DFT results

Within Boltzmann equation in PET-OMat, on a structure that the potential relaxed and DFT didn't, with Ga's mass set to 52, orthorhombic GaVO₄ (gallium vanadate) (space group No. 63) (temperature: 300, mass of: Ga, mass: 52.0) is found to have a coherence fraction κ_C/κ_L at 300 K (MLIP, BTE, one element's mass changed) of 4.00 %, a four-phonon scattering fraction for heat-carrying phonons at 300 K (BTE, MLIP, one element's mass changed) of 4.0 %, a κ-weighted median phonon MFP at 300 K with mass substitution on one element (Boltzmann transport, ML force field) of 34.7 nm, an a-axis lattice thermal conductivity at 300 K (BTE, machine-learned potential, atomic mass of one element modified) of 12.27 W/(m·K), a κ_L along b at 300 K (BTE, MLIP, one element's mass modified) of 9.54 W/(m·K) and a c-axis lattice thermal conductivity κ_l at T = 300 K from Boltzmann transport with a machine-learning force field (MLFF) and a modified mass for one atomic species of 8.37 W/(m·K).